DFT results

We ran DFT (r2SCAN) on Ag2Mg9Ca (space group No. 141) and found that its abs. cross section per particle volume (small sphere in water, 400–700 nm) is 13 μm²/μm³ and its abs. cross section per particle volume (small sphere in water, 700–1350 nm) is 2.5 μm²/μm³.

We ran DFT (r2SCAN) on Al3ScTh2 (space group No. 194) and found that its abs. cross section per particle volume (small sphere in water, 400–700 nm) is 10 μm²/μm³ and its abs. cross section per particle volume (small sphere in water, 700–1350 nm) is 3.2 μm²/μm³.

When La2NiSiN (space group P21/m) is calculated with DFT (r2SCAN), the abs. cross section per particle volume (small sphere in water, 400–700 nm) is 17 μm²/μm³ and the abs. cross section per particle volume (small sphere in water, 700–1350 nm) is 8.5 μm²/μm³.

We ran DFT (r2SCAN) on AlNi4Zr5 (space group No. 83) and found that its abs. cross section per particle volume (small sphere in water, 400–700 nm) is 13 μm²/μm³ and its abs. cross section per particle volume (small sphere in water, 700–1350 nm) is 3.9 μm²/μm³.

We ran DFT (r2SCAN) on Al2AuTc (space group No. 123) and found that its abs. cross section per particle volume (small sphere in water, 400–700 nm) is 16 μm²/μm³ and its abs. cross section per particle volume (small sphere in water, 700–1350 nm) is 7.8 μm²/μm³.

When TiW2AlC2 (space group P63/mmc) is calculated with DFT (r2SCAN), the abs. cross section per particle volume (small sphere in water, 400–700 nm) is 11 μm²/μm³ and the abs. cross section per particle volume (small sphere in water, 700–1350 nm) is 5.4 μm²/μm³.

We ran r2SCAN+U on MnMgO4 (space group No. 20) and found that its abs. cross section per particle volume (small sphere in water, 400–700 nm) is 7.5 μm²/μm³ and its abs. cross section per particle volume (small sphere in water, 700–1350 nm) is 0.93 μm²/μm³.

We ran DFT (r2SCAN) on TiNbMoAl (space group P4mm) and found that its abs. cross section per particle volume (small sphere in water, 400–700 nm) is 9.7 μm²/μm³ and its abs. cross section per particle volume (small sphere in water, 700–1350 nm) is 3.1 μm²/μm³.

When AuWNb14 (space group No. 65) is calculated with DFT (r2SCAN), the abs. cross section per particle volume (small sphere in water, 400–700 nm) is 13 μm²/μm³ and the abs. cross section per particle volume (small sphere in water, 700–1350 nm) is 3.4 μm²/μm³.

When Ga6MnY2 (space group No. 225) is calculated with DFT (r2SCAN), the abs. cross section per particle volume (small sphere in water, 400–700 nm) is 11 μm²/μm³ and the abs. cross section per particle volume (small sphere in water, 700–1350 nm) is 5.1 μm²/μm³.

We ran DFT (r2SCAN) on Pt6Sc2B (space group No. 166) and found that its abs. cross section per particle volume (small sphere in water, 400–700 nm) is 11 μm²/μm³ and its abs. cross section per particle volume (small sphere in water, 700–1350 nm) is 3.1 μm²/μm³.

When CuAg2GeS4 (space group No. 82) is calculated with DFT (r2SCAN), the abs. cross section per particle volume (small sphere in water, 400–700 nm) is 5.2 μm²/μm³ and the abs. cross section per particle volume (small sphere in water, 700–1350 nm) is 16 μm²/μm³.